Computed values

LaPdP in F$\bar{4}$3m was studied in HSE06, where its mean electron mass equals 0.45 m_e.
Zn2HfGeO6 in P-1 was studied in r²SCAN, where its energy of formation equals -2.30 eV/atom.